We ran r²SCAN+rVV10 on I-42d CuInS2(101) on Fd-3m C(111) and found that its shortest nearest-neighbour distance across the interface is 1.85 Å. When the Zr3Te (100) (I-4)/TiCoSb (100) (F-43m) interface is calculated with r²SCAN+rVV10, the shortest nearest-neighbour distance across the interface is 2.50 Å and the interfacial dipole is -0.32 eV. When the ThS2 (100) (Pnma)/Si (100) (Fd-3m) interface is calculated with r²SCAN+rVV10, the shortest nearest-neighbour distance across the interface is 2.13 Å. We ran r²SCAN+rVV10 on P-62m NaO(10-10) on Pn-3m Cu2O(110) and found that its shortest nearest-neighbour distance across the interface is 1.85 Å.